Q: What does r²SCAN+rVV10 give for Y$_{3}$Ag$_{2}$Ga (space group P4/mmm, tetragonal)?
A: The conventional cell volume is 138.9 Å³ and the number of atoms in the cell is 6.